First-principles data

[r²SCAN] LaMgIn4O8 (space group R3m): position of the reflectivity dip = 620 nm, reflectance at the dip = 4 %
[r²SCAN] Sn2NiSr (space group No. 166): position of the reflectivity dip = 520 nm, reflectance at the dip = 36 %
[r²SCAN] MgZrIrPt (space group I-4m2): position of the reflectivity dip = 410 nm, reflectance at the dip = 44 %
[r2SCAN+rVV10] Pt2Sr3Sb4 (space group No. 12): position of the reflectivity dip = 600 nm, reflectance at the dip = 38 %